{"compound": "cubic PbSe (100)/cubic BAs (100) interface", "method": "r²SCAN+rVV10", "interface dipole (ID) [eV]": -0.701}